First-principles data

Q: What does r²SCAN give for In₄Ga₃Sb₂As₅ (space group R3m)?
A: The formation energy per atom is -0.34 eV per atom.

Q: What does r2SCAN+U give for Cu₃Fe₄V₆O₂₄ (space group P1̄)?
A: The formation energy per atom is -1.92 eV per atom.

Task: estimate the r²SCAN result for MnPd₄ (space group I4/m).
Answer: formation energy per atom -0.29 eV per atom

Task: estimate the HSE result for K₂Mg₂Si₂O₇ (space group P3̄1m).
Answer: formation energy per atom -2.66 eV per atom

Task: estimate the GGA-PBEsol result for ordered Sn₀.₁Si₀.₉ (space group R3m).
Answer: formation energy per atom 0.07 eV per atom

Q: What does DFT-LDA give for Nb₂C (space group Pnma)?
A: The formation energy per atom is -0.55 eV per atom.
In the lab, Nb2C (Mo2C type, hexagonal, P63/mmc) shows a formation enthalpy of -190 kJ/mol (298 K).

Task: estimate the r2SCAN+U result for V3MoO6 (space group R3).
Answer: formation energy per atom -2.35 eV per atom

Q: What does r²SCAN give for CaZn₂(PO₄)₂ (space group P1̄)?
A: The formation energy per atom is -2.49 eV per atom.

Q: What does r²SCAN give for Mg₂Pt₂Zn₃ (space group C2/m)?
A: The formation energy per atom is -0.56 eV per atom.

Q: What does r2SCAN+rVV10 give for CeAg3Br2Cl6 (space group C2/m)?
A: The formation energy per atom is -1.23 eV per atom.

Q: What does r2SCAN+rVV10 give for Na₂AgP (space group Cmcm)?
A: The formation energy per atom is -0.41 eV per atom.

Q: What does r²SCAN give for Fr₂YbF₆ (space group P6̄2m)?
A: The formation energy per atom is -3.07 eV per atom.

Q: What does HSE give for NbO(PO4) (space group P4/nmm)?
A: The formation energy per atom is -2.58 eV per atom.

Q: What does r²SCAN give for Nb2Ru (space group I4/mmm)?
A: The formation energy per atom is -0.23 eV per atom.

Q: What does r2SCAN+SOC give for SrYRu₂Si₂ (space group P4mm)?
A: The formation energy per atom is -0.73 eV per atom.

Q: What does RPA@r2SCAN give for W3GaC2 (space group P63/mmc)?
A: The formation energy per atom is 0.14 eV per atom.

Task: estimate the rev-vdW-DF2 result for BaMn2Sb2 (space group I4/mmm).
Answer: formation energy per atom -0.41 eV per atom

Q: What does r²SCAN give for Ga₂Al₅N₄Bi₃ (space group R3m)?
A: The formation energy per atom is -0.51 eV per atom.

Task: estimate the r2SCAN+rVV10 result for Ca2AsI (space group R-3m).
Answer: formation energy per atom -1.65 eV per atom

Q: What does MACE-MPA-0 (machine-learned potential) give for Nb₂AlC MAX phase (space group P6₃/mmc)?
A: The formation energy per atom is -0.57 eV per atom.

Q: What does r²SCAN give for LaTiAg₆ (space group Pm)?
A: The formation energy per atom is -0.14 eV per atom.

Q: What does RPA@r2SCAN give for CaScSe2 (space group P4/mmm)?
A: The formation energy per atom is -1.92 eV per atom.

Q: What does r²SCAN give for Zn₂SiS₂ (space group P3m1)?
A: The formation energy per atom is -0.73 eV per atom.

Task: estimate the r2SCAN+rVV10 result for Rb₂Ce₂S₅ (space group Cmce).
Answer: formation energy per atom -1.89 eV per atom

Task: estimate the optB86b-vdW result for akermanite Ca₂MgSi₂O₇.
Answer: formation energy per atom -3.13 eV per atom
In the lab, it shows a formation enthalpy of -3865.6 kJ/mol (akermanite, 298 K, calorimetry).

Task: estimate the r2SCAN+U result for Yb6NpO12 (space group R-3).
Answer: formation energy per atom -3.50 eV per atom

Task: estimate the r²SCAN result for Pd₄Pt₂Au (space group C2/m).
Answer: formation energy per atom -0.03 eV per atom

Q: What does PET-OMat-S (machine-learned potential) give for Mg4La4Zn3CdIn4 (space group P-43m)?
A: The formation energy per atom is -0.38 eV per atom.

Q: What does r²SCAN give for HfNb₂Mo (space group P4/mmm)?
A: The formation energy per atom is -0.02 eV per atom.

Q: What does PET-OMat-S (machine-learned potential) give for Mg2Co2Ga (space group Immm)?
A: The formation energy per atom is -0.08 eV per atom.

Task: estimate the r²SCAN result for YZr₃N₄ (space group Pm3̄m).
Answer: formation energy per atom -1.97 eV per atom

Q: What does GGA-PBEsol give for Li2AgPSe4 (space group I-42m)?
A: The formation energy per atom is -0.52 eV per atom.